First-principles data

When Yb3Ge5 (P-62m) is calculated with r²SCAN, the cell volume V (Z = 1) is 171.1 Å³. When La3CuAl3Si2 (P-62m) is calculated with GGA-PBEsol, the conventional cell volume (9 atoms) is 192.7 Å³. We ran r2SCAN+D3(BJ) on ZrSnSe4 (P21/m) and found that its volume of the unit cell is 313.6 Å³ and its number of formula units Z is 2. When molybdenum tribromide (Pmmn) is calculated with PBE0, the conventional cell volume (Z = 4) is 599.4 Å³ and the volume per atom is 37.46 Å³. We ran GGA-PBEsol on ScInAl2N4 (C2/m) and found that its cell volume V is 161.1 Å³ and its number of formula units Z is 2. We ran B3LYP on PbSc2O4 (Pnma) and found that its conventional cell volume (Z = 4) is 367.1 Å³ and its volume per atom is 13.11 Å³. When Mg2Ta2V2O9 (P-3c1) is calculated with r²SCAN, the conventional cell volume is 324.9 Å³ and the number of formula units Z is 2. When LaIrInGa4 (P4/mmm) is calculated with SevenNet-l3i5 (machine-learned potential), the conventional cell volume (Z = 1) is 144.3 Å³. When Mg2Cd4TeSSe4 (C2/m) is calculated with AM05, the cell volume V is 534.8 Å³ and the number of atoms in the cell is 24. When rubidium tetratitanate (C2/m) is calculated with r²SCAN, the conventional cell volume is 837.0 Å³ and the number of atoms in the cell is 60. When Sc3InN4 (Pm-3m) is calculated with GGA-PBEsol, the unit cell volume (8 atoms) is 92.25 Å³. We ran r2SCAN+D3(BJ)-ATM on MoIr (P4/mmm) and found that its conventional cell volume is 29.34 Å³, its number of formula units Z is 1 and its volume per atom is 14.67 Å³. We ran GGA-PBE on La2MnGaO6 (P21/c) and found that its unit cell volume is 250.0 Å³ and its number of formula units Z is 2. We ran SevenNet-l3i5 (machine-learned potential) on Sn9Si7 (P3m1) and found that its conventional cell volume is 459.2 Å³, its number of atoms in the cell is 16 and its volume per atom is 28.70 Å³. When Cs2RbAs2Cl9 (P-3m1) is calculated with r2SCAN+rVV10, the unit cell volume (14 atoms) is 405.0 Å³. When SrNbO2N (I4cm) is calculated with r²SCAN, the conventional cell volume is 268.4 Å³ and the number of atoms in the cell is 20. When cesium orthovanadate (Imm2) is calculated with HISS, the unit cell volume is 382.2 Å³ and the number of atoms in the cell is 16. We ran HSE on VNb2 (I4/mmm) and found that its volume of the conventional unit cell is 97.74 Å³ and its number of formula units Z is 2. When MnFePtNi (Cmmm) is calculated with DFT-LDA, the volume of the conventional unit cell (16 atoms) is 185.0 Å³ and the volume per atom is 11.56 Å³. When SrNiRhGe2 (I-4m2) is calculated with r²SCAN, the cell volume (Z = 2) is 185.1 Å³. When CaPd2GeSi (I4mm) is calculated with r²SCAN, the unit cell volume (Z = 2) is 180.0 Å³. We ran GGA-PBEsol on Ba2TaOsO6 (P4/mmm) and found that its volume of the unit cell (Z = 1) is 131.9 Å³. When MgTmSn (I4/mmm) is calculated with GGA-PBEsol, the cell volume V (12 atoms) is 305.1 Å³ and the volume per atom is 25.42 Å³. When ZnMn3O4 (P-43m) is calculated with r2SCAN+U, the cell volume is 103.1 Å³ and the number of atoms in the cell is 8.